Computed values

tetragonal LuVIr2Sb2 (I-42d, #122), temperature: 300
functional: r2SCAN
κL along the highest-κ direction at 300 K (r2SCAN, BTE): 6.62 W m⁻¹ K⁻¹
r2SCAN-BTE orientationally averaged lattice thermal conductivity at 300 K in the isotopically pure limit: 6.36 W m⁻¹ K⁻¹
relative weight of four-phonon processes in the scattering of heat-conducting phonons at 300 K (r2SCAN Boltzmann transport): 4.1 %
r2SCAN BTE mean free path Λ50 at 50% thermal conductivity accumulation at 300 K: 55.1 nm
lattice contribution to the thermal conductivity along a at 300 K (Boltzmann transport, r2SCAN functional): 6.62 W m⁻¹ K⁻¹
κL along b at 300 K (r2SCAN, phonon BTE): 6.62 W m⁻¹ K⁻¹

orthorhombic Cs2Cu2TiTe4 (C222, #21)
functional: r2SCAN+rVV10
κL along the highest-κ direction at 300 K (r2SCAN, BTE): 1.56 W m⁻¹ K⁻¹

monoclinic YTa3O9 (P2_1/m, #11)
functional: r2SCAN
κL along the highest-κ direction at 300 K (r2SCAN, BTE): 8.20 W m⁻¹ K⁻¹
r2SCAN-calculated κph/CLTE at T = 300 K: 0.94 MW/m

delafossite silver aluminum oxide (R-3m, #166)
functional: r2SCAN
κL along the highest-κ direction at 300 K (r2SCAN, BTE): 46.29 W m⁻¹ K⁻¹

Cu3TaTe4 (P-43m), temperature: 300
functional: r2SCAN+rVV10
κL along the highest-κ direction at 300 K (r2SCAN, BTE): 5.06 W m⁻¹ K⁻¹
r2SCAN-BTE orientationally averaged lattice thermal conductivity at 300 K in the isotopically pure limit: 5.13 W m⁻¹ K⁻¹
relative weight of four-phonon processes in the scattering of heat-conducting phonons at 300 K (r2SCAN Boltzmann transport): 8.0 %
r2SCAN BTE mean free path Λ50 at 50% thermal conductivity accumulation at 300 K: 85.4 nm
lattice contribution to the thermal conductivity along a at 300 K (Boltzmann transport, r2SCAN functional): 5.06 W m⁻¹ K⁻¹
κL along b at 300 K (r2SCAN, phonon BTE): 5.06 W m⁻¹ K⁻¹

Mg3VS4 (I4/mmm), temperature: 300
functional: r2SCAN+rVV10
remark: without scattering by spins
κL along the highest-κ direction at 300 K (r2SCAN, BTE): 21.08 W m⁻¹ K⁻¹
r2SCAN-BTE orientationally averaged lattice thermal conductivity at 300 K in the isotopically pure limit: 20.37 W m⁻¹ K⁻¹
lattice contribution to the thermal conductivity along a at 300 K (Boltzmann transport, r2SCAN functional): 21.08 W m⁻¹ K⁻¹
κL along b at 300 K (r2SCAN, phonon BTE): 21.08 W m⁻¹ K⁻¹
c-axis lattice thermal conductivity at 300 K from the Boltzmann transport equation with r2SCAN: 17.27 W m⁻¹ K⁻¹

SnGe2O6 (P-31m), temperature: 300
functional: r2SCAN
κL along the highest-κ direction at 300 K (r2SCAN, BTE): 31.65 W m⁻¹ K⁻¹
r2SCAN-BTE orientationally averaged lattice thermal conductivity at 300 K in the isotopically pure limit: 32.18 W m⁻¹ K⁻¹
relative weight of four-phonon processes in the scattering of heat-conducting phonons at 300 K (r2SCAN Boltzmann transport): 2.0 %
r2SCAN BTE mean free path Λ50 at 50% thermal conductivity accumulation at 300 K: 111.8 nm
lattice contribution to the thermal conductivity along a at 300 K (Boltzmann transport, r2SCAN functional): 30.55 W m⁻¹ K⁻¹
κL along b at 300 K (r2SCAN, phonon BTE): 30.55 W m⁻¹ K⁻¹

cubic Ca6GeO8 (Fm-3m, #225)
functional: r2SCAN
κL along the highest-κ direction at 300 K (r2SCAN, BTE): 8.71 W m⁻¹ K⁻¹